DFT results

With r2SCAN0, we obtain for NaGe3P3 in Pmc21 a unit-cell volume of 315.7 Å³ and a number of formula units Z of 2.
With optPBE-vdW, we obtain for ordered Si$_{0.5}$Ge$_{0.5}$C in Ama2 a cell volume V of 232.6 Å³ and a number of atoms in the cell of 16.
With PET-MAD-S 1.6 (machine-learned potential), we obtain for CaCo$_{2}$Si$_{2}$ in I4/mmm a unit cell volume (10 atoms) of 147.3 Å³ and a volume per atom of 14.73 Å³.
Calculations on CSi$_{3}$ in P$\bar{4}$m2 with PET-OMat-S (machine-learned potential) yield a unit-cell volume (4 atoms) of 59.58 Å³.
With MACE-MPA-0 (machine-learned potential), we obtain for Ca$_{3}$Nb$_{2}$TiO$_{9}$ in P$\bar{3}$m1 a unit cell volume (Z = 1) of 191.1 Å³.
With PET-OMat-S (machine-learned potential), we obtain for Ga2InAlP3As in Pm a conventional cell volume (8 atoms) of 183.2 Å³.
With r2SCAN+rVV10, we obtain for Y$_{2}$CuInTe$_{4}$ in Cmcm a cell volume (Z = 4) of 961.9 Å³ and a volume per atom of 30.06 Å³.
Calculations on Nb$_{2}$TiWC$_{4}$ in P3m1 with r2SCAN+SOC yield a volume of the conventional unit cell (8 atoms) of 101.9 Å³ and a volume per atom of 12.73 Å³.
With PBEsol, we obtain for PbClBr in P4/nmm a volume of the unit cell (Z = 2) of 179.0 Å³ and a volume per atom of 29.84 Å³.
With rev-vdW-DF2, we obtain for TaTiSi$_{2}$ in Amm2 a unit cell volume (Z = 2) of 119.8 Å³.
Calculations on L21 Ni$_{2}$ZrAl with r2SCAN yield a cell volume V (Z = 4) of 225.1 Å³.
Calculations on ThCr$_{2}$Si$_{2}$C in P4/mmm with r2SCAN yield a conventional cell volume of 87.24 Å³, a number of atoms in the cell of 6 and a volume per atom of 14.54 Å³.
Calculations on Mg$_{4}$ZnSTe$_{3}$Se in P1 with PBEsol yield a cell volume of 284.2 Å³ and a number of atoms in the cell of 10.
With HSE06, we obtain for LaZrAg2Sb2 in P-3m1 a cell volume V (Z = 1) of 142.4 Å³.
Calculations on Li$_{2}$ZnGeSe$_{4}$ in I$\bar{4}$ with r2SCAN+rVV10 yield a conventional cell volume of 367.5 Å³ and a number of formula units Z of 2.
With r2SCAN+rVV10, we obtain for Sr3TaP3O in Pnma a unit-cell volume (32 atoms) of 834.2 Å³.
With r2SCAN, we obtain for Ru2Rh in P-3m1 a unit cell volume of 81.44 Å³, a number of atoms in the cell of 6 and a volume per atom of 13.57 Å³.
With PBE, we obtain for RbPdPS$_{4}$ in I4/mcm a cell volume V of 885.9 Å³ and a number of formula units Z of 4.
With PET-MAD-S 1.6 (machine-learned potential), we obtain for Sr$_{2}$Zn$_{3}$Al in P$\bar{6}$m2 a unit cell volume of 153.1 Å³ and a number of atoms in the cell of 6.
With LDA, we obtain for SnS in P6$_{3}$/mmc a unit cell volume (4 atoms) of 91.96 Å³.
Calculations on SnTiO4 in F-43m with PBE yield a conventional cell volume (24 atoms) of 652.6 Å³.
With r2SCAN, we obtain for CdSbS$_{2}$Br in C2/m a volume of the conventional unit cell of 505.6 Å³ and a number of formula units Z of 4.
With LDA, we obtain for SiC in I2$_{1}$2$_{1}$2$_{1}$ a conventional cell volume (Z = 8) of 170.1 Å³.
Calculations on MgScZr$_{2}$N in P4/mmm with PBEsol yield a unit cell volume of 89.29 Å³ and a number of atoms in the cell of 5.